Computed values

When Hf1 K2 O3 (Cmc2_1) is calculated with r²SCAN+rVV10, the unit cell volume (Z = 4) is 415.9 Å³. When Cu2 Ga2 Sc1 Y1 (P-3m1) is calculated with DFT-r2SCAN, the unit cell volume is 106.6 Å³ and the number of atoms in the cell is 6. We ran DFT-PBEsol on GaAl3AsSb3 (R3m) and found that its unit cell volume (hexagonal axes) is 657.2 Å³ and its number of atoms in the cell is 24. We ran DFT-r2SCAN on Na1 Nb6 Se8 (P-3) and found that its unit cell volume is 308.4 Å³ and its number of formula units Z is 1. We ran PET-OMat-S+D3(BJ) (machine-learned potential) on scheelite ZrGeO4 and found that its cell volume V (Z = 4) is 253.8 Å³. We ran revTPSS on Ni7 Pt1 Si8 (P-1) and found that its cell volume (Z = 2) is 388.2 Å³ and its volume per atom is 12.13 Å³. When Ni1 Se1 Te1 (P2_13) is calculated with LDA+U, the unit cell volume is 211.3 Å³ and the number of formula units Z is 4. We ran DFT-r2SCAN on A15 Fe (Pm-3n) and found that its unit-cell volume (8 atoms) is 96.08 Å³. We ran PET-MAD-S 1.6 (machine-learned potential) on Hf1 O3 Zn1 (R3c) and found that its volume of the conventional unit cell (hexagonal axes, Z = 6) is 346.5 Å³. When Ca1 Ni1 Pd1 Si2 (I-4m2) is calculated with DFT-HSE06, the volume of the unit cell (10 atoms) is 163.2 Å³. When Cd3 Hg2 S5 (R3m) is calculated with MS0, the cell volume (hexagonal axes) is 773.9 Å³, the number of atoms in the cell is 30 and the volume per atom is 25.80 Å³. We ran PBEsol+D3(BJ) on Ba7 O8 Sr1 (P-6m2) and found that its unit cell volume is 305.9 Å³ and its number of formula units Z is 1. When Al4 Pt3 Ru1 (P4/mmm) is calculated with DFT (LDA), the volume of the conventional unit cell (Z = 1) is 109.1 Å³. When Mn13 Pb1 S13 Se1 (P1) is calculated with DFT-HSE06, the unit cell volume (Z = 1) is 517.4 Å³ and the volume per atom is 18.48 Å³. When H2 O3 P1 Rb1 S1 (Cm) is calculated with MACE-MPA-0 (machine-learned potential), the cell volume is 259.5 Å³, the number of formula units Z is 2 and the volume per atom is 16.22 Å³. We ran PET-MAD-S 1.6 (machine-learned potential) on Ag2InAlSe4 (I-4) and found that its cell volume is 420.1 Å³, its number of formula units Z is 2 and its volume per atom is 26.26 Å³. When Ag3 Ba2 Cu1 O4 (C2/m) is calculated with DFT-PBEsol, the cell volume V is 353.8 Å³ and the number of formula units Z is 2. We ran PET-OMAD-S (machine-learned potential) on Ba3 In2 O6 (I4/mmm) and found that its volume of the unit cell is 377.8 Å³ and its number of formula units Z is 2. We ran DFT-r2SCAN on MgMnAu5Zn3 (R3m) and found that its cell volume (hexagonal axes) is 483.3 Å³ and its number of formula units Z is 3. We ran DFT-PBE on CaB2O3F2 (P31m) and found that its volume of the conventional unit cell (Z = 1) is 78.08 Å³. When vacancy-ordered double perovskite Cs2WCl6 (Fm-3m) is calculated with DFT-PBE, the volume of the unit cell is 1193 Å³ and the number of formula units Z is 4. We ran DFT-HSE06 on Be1 Mn3 O6 (R3) and found that its conventional cell volume (hexagonal axes, Z = 3) is 294.2 Å³. We ran DFT-PBEsol on PbMgS2 (P3m1) and found that its unit cell volume is 110.8 Å³ and its number of atoms in the cell is 4. When In4PAs2Sb (I-4) is calculated with DFT-r2SCAN, the unit cell volume is 469.3 Å³ and the number of formula units Z is 2.